{"formula": "BaLa2In2O7", "sg": "P42/mnm", "case": "Sn on In's site, in the growth that favours it most", "xc": "r2SCAN with HSE06 band edges", "remark": "further charges may be stable", "E_form (EF at midgap) [eV]": -0.29}
{"formula": "HoOCl", "sg": "#59", "xc": "hybrid DFT (HSE06)", "remark": "4f levels left out", "computed smallest direct band-gap energy Eg,dir [eV]": 6.53}
{"formula": "Ba2RhPd3Sb4", "sg": "#115", "xc": "DFT (r2SCAN)", "hyperbolic spectral bandwidth Δ(ħω) [eV]": 0.00, "average interband ε₂ between 800 and 2500 nm": 28}
{"formula": "Sr2CeThP4", "sg": "P2/m", "xc": "r2SCAN+rVV10", "occupation n_5d per Ce atom": 2.3, "occupation n_4f per Ce atom": 1.0, "normalized first moment of the occupied Ce 4f projected density of states about the VBM [eV]": -0.53, "occupation n_6d per Th atom": 2.5, "occupation n_5f per Th atom": 0.5, "normalized first moment of the occupied Th 5f projected density of states about the VBM [eV]": -0.79}
{"formula": "MnZn2CoSe4", "sg": "#111", "xc": "AM05", "magnetic moment per atom [μ_B/atom]": 0.94}
{"formula": "SrBiPtO6", "sg": "#149", "xc": "DFT (r2SCAN)", "ε′(633 nm)": 4.6, "dielectric loss factor ε″ at 633 nm wavelength": 0.52}
{"formula": "Si(CN2)2", "sg": "#224", "case": "V_Si (q = 0) center, μ_Si at the Si-rich limit", "xc": "DFT (r2SCAN)", "net moment change [Bohr magnetons]": 0.0}
{"formula": "Y6FeI10", "sg": "#2", "xc": "r2SCAN+rVV10", "energy above the hull (EAH) [meV per atom]": 4, "cohesion energy [eV per atom]": 4.01, "mass per unit volume [g/cm^3]": 5.03, "formation energy E_f calculated with spin–orbit coupling (SOC) [eV per atom]": -1.319}